Q: What does r2SCAN give for SrPd4Si4 (I4/m)?
A: The volume-normalised absorption cross-section of a small spherical particle in water over 400–700 nm is 9.6 μm²/μm³ and the volume-normalised absorption cross-section of a small spherical particle in water over 700–1350 nm is 3.5 μm²/μm³.

Q: What does r2SCAN give for CaC6 (R-3m)?
A: The volume-normalised absorption cross-section of a small spherical particle in water over 400–700 nm is 68 μm²/μm³ and the volume-normalised absorption cross-section of a small spherical particle in water over 700–1350 nm is 7.5 μm²/μm³.

Task: estimate the r2SCAN result for orthorhombic Mg₅Pd₂ intermetallic (Ibam).
Answer: volume-normalised absorption cross-section of a small spherical particle in water over 400–700 nm 24 μm²/μm³ and volume-normalised absorption cross-section of a small spherical particle in water over 700–1350 nm 1.6 μm²/μm³

Task: estimate the r2SCAN result for tetragonal CuMgInF₆ (copper magnesium indium fluoride) (P4₂nm).
Answer: volume-normalised absorption cross-section of a small spherical particle in water over 400–700 nm 3.0 μm²/μm³ and volume-normalised absorption cross-section of a small spherical particle in water over 700–1350 nm 2.7 μm²/μm³

Task: estimate the r2SCAN result for orthorhombic SrNi₅Sn₂ intermetallic (Immm).
Answer: volume-normalised absorption cross-section of a small spherical particle in water over 400–700 nm 24 μm²/μm³ and volume-normalised absorption cross-section of a small spherical particle in water over 700–1350 nm 5.3 μm²/μm³

Q: What does r2SCAN give for L12 scandium trialuminide?
A: The volume-normalised absorption cross-section of a small spherical particle in water over 400–700 nm is 9.6 μm²/μm³ and the volume-normalised absorption cross-section of a small spherical particle in water over 700–1350 nm is 5.1 μm²/μm³.

Q: What does r2SCAN give for cubic Sc₂RhIr intermetallic (Fm3̄m)?
A: The volume-normalised absorption cross-section of a small spherical particle in water over 400–700 nm is 24 μm²/μm³ and the volume-normalised absorption cross-section of a small spherical particle in water over 700–1350 nm is 4.2 μm²/μm³.

Task: estimate the r2SCAN result for tetragonal Fe₅Rh₄Pd intermetallic (P4/mmm).
Answer: volume-normalised absorption cross-section of a small spherical particle in water over 400–700 nm 10 μm²/μm³ and volume-normalised absorption cross-section of a small spherical particle in water over 700–1350 nm 5.8 μm²/μm³

Q: What does r2SCAN+rVV10 give for trigonal LaZnSb (lanthanum zinc antimonide) (P3m1)?
A: The volume-normalised absorption cross-section of a small spherical particle in water over 400–700 nm is 13 μm²/μm³ and the volume-normalised absorption cross-section of a small spherical particle in water over 700–1350 nm is 4.0 μm²/μm³.

Q: What does r2SCAN give for tetragonal MgIr₂Ge (magnesium iridium germanide) (P4/mmm)?
A: The volume-normalised absorption cross-section of a small spherical particle in water over 400–700 nm is 13 μm²/μm³ and the volume-normalised absorption cross-section of a small spherical particle in water over 700–1350 nm is 6.9 μm²/μm³.

Task: estimate the r2SCAN result for rhombohedral Mg₇Pd intermetallic (R3̄m).
Answer: volume-normalised absorption cross-section of a small spherical particle in water over 400–700 nm 9.1 μm²/μm³ and volume-normalised absorption cross-section of a small spherical particle in water over 700–1350 nm 2.3 μm²/μm³

Q: What does r2SCAN give for tetragonal Y₂Ni₄ZnSi₃ (yttrium nickel zinc silicide) (P4̄m2)?
A: The volume-normalised absorption cross-section of a small spherical particle in water over 400–700 nm is 23 μm²/μm³ and the volume-normalised absorption cross-section of a small spherical particle in water over 700–1350 nm is 7.1 μm²/μm³.

Q: What does r2SCAN give for Cu3Au3Ga2 (R32)?
A: The volume-normalised absorption cross-section of a small spherical particle in water over 400–700 nm is 14 μm²/μm³ and the volume-normalised absorption cross-section of a small spherical particle in water over 700–1350 nm is 3.9 μm²/μm³.

Q: What does r2SCAN give for tetragonal Fe₃Co intermetallic (P4/nmm)?
A: The volume-normalised absorption cross-section of a small spherical particle in water over 400–700 nm is 15 μm²/μm³ and the volume-normalised absorption cross-section of a small spherical particle in water over 700–1350 nm is 5.5 μm²/μm³.

Q: What does r2SCAN give for hexagonal Y₃Ir₂In₄ intermetallic (P6̄)?
A: The volume-normalised absorption cross-section of a small spherical particle in water over 400–700 nm is 14 μm²/μm³ and the volume-normalised absorption cross-section of a small spherical particle in water over 700–1350 nm is 6.7 μm²/μm³.

Task: estimate the r2SCAN result for hexagonal LaAg₂Zn₃ intermetallic (P6/mmm).
Answer: volume-normalised absorption cross-section of a small spherical particle in water over 400–700 nm 26 μm²/μm³ and volume-normalised absorption cross-section of a small spherical particle in water over 700–1350 nm 5.3 μm²/μm³